Calculated properties

cubic MoNb2Ti in Fm-3m by r²SCAN+rVV10 -> mean atomic volume 17 Å³/atom
trigonal Mo3TiS6Te2 in P3m1, +1.5% (0001) biaxial strain by r²SCAN+D3(BJ) -> mean atomic volume 20 Å³/atom
Sr3As2O6 in R-3c by r2SCAN -> mean atomic volume 16 Å³/atom
cubic CrRb3H6 in Fm-3m by r2SCAN -> mean atomic volume 17 Å³/atom
cubic AlNb3C in Pm-3m by PET-OMat-S (machine-learned potential) -> mean atomic volume 16 Å³/atom
tetragonal CuLi2NaBr4 in I-42m by r²SCAN+rVV10 -> mean atomic volume 26 Å³/atom
Yb3InN2 in P63/mmc by optPBE-vdW -> mean atomic volume 20 Å³/atom
monoclinic Zr2Hf2GeSi in C2 by r2SCAN -> mean atomic volume 19 Å³/atom
trigonal Cu2LaP2 in P-3m1 by r2SCAN -> mean atomic volume 18 Å³/atom
cubic IrRuHf2 in Fm-3m by r²SCAN+rVV10 -> mean atomic volume 17 Å³/atom
orthorhombic CuIrHo in Imma by r2SCAN -> mean atomic volume 17 Å³/atom
orthorhombic CuPd2Ca3 in Pnma by r2SCAN -> mean atomic volume 24 Å³/atom